Simulation summary

Task: estimate the SCAN+rVV10 result for trigonal Cl1 F1 Hf1 O6 P2 (P3m1).
Answer: cell volume V 168.9 Å³ and number of formula units Z 1

Task: estimate the HSE result for cubic Sc4 Si3 (I-43d).
Answer: cell volume V (Z = 4) 547.2 Å³

Task: estimate the PET-MAD-S 1.6 (machine-learned potential) result for BaCaLi2P2 (P-3m1).
Answer: cell volume V 132.4 Å³ and number of formula units Z 1

Q: What does r²SCAN+D3(BJ) give for monoclinic InSe (C2/m)?
A: The cell volume V is 214.9 Å³ and the number of atoms in the cell is 8.

Q: What does r²SCAN+rVV10 give for NbSe2 (P-62c)?
A: The cell volume V (42 atoms) is 980.7 Å³ and the volume per atom is 23.35 Å³.

Q: What does rev-vdW-DF2 give for hexagonal C1 Si1 (P6₃/mmc)?
A: The cell volume V is 58.16 Å³ and the number of atoms in the cell is 4.

Task: estimate the r²SCAN result for monoclinic Ge3 O8 Ti1 (C2/m).
Answer: cell volume V (Z = 2) 230.3 Å³

Q: What does r²SCAN+rVV10 give for orthorhombic Ni1 Sr2 (Pnma)?
A: The cell volume V is 435.7 Å³ and the number of atoms in the cell is 12.

Task: estimate the LDA result for monoclinic Ge4 S2 Se1 Te1 (C2/m).
Answer: cell volume V 340.5 Å³ and number of formula units Z 2

Task: estimate the r²SCAN result for tetragonal Mo1 Tc2 Zr1 (P4/mmm).
Answer: cell volume V (4 atoms) 65.08 Å³ and volume per atom 16.27 Å³

Q: What does r²SCAN+rVV10 give for rhombohedral Sb₂Te₃ (R-3m)?
A: The cell volume V (hexagonal axes) is 492.6 Å³ and the number of atoms in the cell is 15.

Task: estimate the rVV10 result for monoclinic Hg1 Se1 Sn1 Te1 (Pm).
Answer: cell volume V 235.0 Å³ and number of atoms in the cell 8